We ran SCAN on Ir4SbAs3Se4 (R3) (remark: doubtful: it includes the strain energy of another functional's geometry) and found that its IrSbSe–IrAsSe mixing energy (P213 endmembers as reference) is 24.67 meV atom⁻¹.